## Mg3ZnO4 [Pmmm, orthorhombic], -1% equibiaxial strain in (100)
PET-OMat-S+D3(BJ) (machine-learned potential) results
strain energy: 2.263 meV per atom
half-trace of the in-plane stress tensor (compression negative): -3.835 GPa

## CaAg2Se2 [P-3m1, trigonal]
r2SCAN meta-GGA results
elastic shear modulus: 24 GPa
Young's modulus E: 63 GPa

## Sr2YTaO6 [Fm-3m, cubic]
r2SCAN meta-GGA results
principal component of the electric field gradient at the strontium site: 0.00 ×10²¹ V/m²
principal component of the electric field gradient at the yttrium site: 0.00 ×10²¹ V/m²
principal component of the electric field gradient at the tantalum site: 0.00 ×10²¹ V/m²
principal component of the electric field gradient at the oxygen site: -2.01 ×10²¹ V/m²
(V_xx − V_yy)/V_zz at the O site: 0.00
abs(C_Q) for O: 1.25 MHz

## Sc3CSb [Cmmm, orthorhombic]
r2SCAN meta-GGA results
resistivity–mean free path product along the worst axis: 32.3 ×10⁻¹⁶ Ω m²

## NaMn(SO4)2 [C2/m, monoclinic]
r2SCAN+U results
principal component of the electric field gradient at the sodium site: -1.09 ×10²¹ V/m²
(V_xx − V_yy)/V_zz at the Na site: 0.39
abs(C_Q) for Na: 2.74 MHz
max. NQR freq. (Na): 1.40 MHz
principal component of the electric field gradient at the manganese site: 6.22 ×10²¹ V/m²
(V_xx − V_yy)/V_zz at the Mn site: 0.07

## Hf2TiSb [P4/mmm]
rVV10 results
average volume per atom: 21.1 Å3/atom

## La2ZnRhO6 [P21/c]
HSE06 hybrid DFT results
computed E_gap: 1.46 eV

## LaInO [P4/nmm]
r2SCAN meta-GGA results
D_calc: 6.25 g cm⁻³
ΔE vs. competing phases: 29 meV per atom
atomisation energy per atom: 5.34 eV per atom
DOS at E_F: 0.48 per eV per atom

## CsKNaSb [P-3m1, trigonal], ε_[11-20] = -4.5%, uniaxial
HSE06 hybrid DFT results
computed minimum direct band gap: 0.892 eV
strain energy: 6.908 meV per atom
uniaxial stress (+ tensile, − compressive): -1.190 GPa

## Ti2WMoCo8 [P3m1, trigonal]
r2SCAN+rVV10 results
remark: doubtful
ΔH_f: -0.09 eV per atom

## LuNiSi2 [Cmcm, orthorhombic]
r2SCAN meta-GGA results
ρ(300 K): 18.0 micro-ohm cm

## LiCa3SbO6 [R-3c, rhombohedral]
r2SCAN meta-GGA results
highest polar longitudinal optical phonon frequency: 728 cm^-1